Cs2TiTeS2 (space group Cmcm) by r2SCAN+rVV10 → E_above_hull 0.0 meV per atom, E_coh 4.06 eV per atom, crystal density 4.20 g/cc, formation energy with SOC -1.537 eV per atom
RbZnH2Se2O6Br (space group P2/c) by r²SCAN → E_above_hull 0.0 meV per atom, E_coh 3.52 eV per atom, crystal density 3.81 g/cc
Na2PoCl6 (space group Pnnm) by r2SCAN+rVV10 → E_above_hull 0.0 meV per atom, E_coh 2.89 eV per atom, crystal density 3.16 g/cc, formation energy with SOC -1.424 eV per atom
Hf2Lu2O7 (space group C2/m) by r²SCAN → E_above_hull 129 meV per atom, E_coh 7.47 eV per atom, crystal density 7.92 g/cc, formation energy with SOC -3.714 eV per atom [expt.: Hf2Lu2O7 (disordered fluorite, Fm-3m): density = 9.4 g/cm³ (approximate value)]
ZrBa4N4 (space group P-1) by r²SCAN → E_above_hull 20 meV per atom, E_coh 4.68 eV per atom, crystal density 5.69 g/cc
C16H16N2O2 (space group P-1) by r2SCAN+rVV10 → E_above_hull 243 meV per atom, E_coh 4.96 eV per atom, crystal density 1.34 g/cc
C17H12Cl2N2O2Pb (space group P-1) by r2SCAN+rVV10 → E_above_hull 235 meV per atom, E_coh 5.18 eV per atom, crystal density 2.23 g/cc, formation energy with SOC -0.171 eV per atom
Ga2TeS2 (space group Cc) by r2SCAN+rVV10 → E_above_hull 58 meV per atom, E_coh 3.58 eV per atom, crystal density 4.43 g/cc, formation energy with SOC -0.628 eV per atom